Task: estimate the r²SCAN result for Yb2RuH6 (space group Fm-3m).
Answer: compression modulus 70 GPa